DFT results

At the r²SCAN+rVV10 level, monoclinic Cu2K2GeBr6 (C2/m, #12) shows an electron effective mass along b of 0.32 m_0, an electron effective mass in a direction tilted 11 degrees from the c axis of 0.39 m_0 and an electron eff. mass (11° off the (100) normal) of 0.80 m_0.
According to r²SCAN+D3(BJ)-ATM+SOC, orthorhombic ZnAu3 (Cmmm, #65) (remark: doubtful: it relaxed to a cell whose proportions differ from the given one's by over 8%) has a DOS within ~0.2 eV of EF of 0.292 states/eV per atom and a mean magnitude of the group velocity on the Fermi surface of 9.470 10⁵ m/s.
At the PBE0 level, the vacancy-H pair (V_Zr–H_i) in ordered Hf0.5Zr0.5O2 (Pc, #7) (an ordered alloy) (remark: v_Zr–H_i(-5) may not be converged; v_Zr can rearrange into a lower defect) shows a binding energy for V_Zr^4- + H_i^- → (V_Zr–H_i)^5- (positive = bound) of 0.15 eV.
According to DFT-r2SCAN, orthorhombic ZnSr2O3 (Pnma, #62) (+2% biaxial strain in the (100) plane) has a wavenumber of the lowest-lying optical phonon at the Brillouin zone centre (negative if imaginary) of 60.22 cm⁻¹, a direction-averaged optical dielectric constant of 3.768 and a direction-averaged n(0) of 1.941.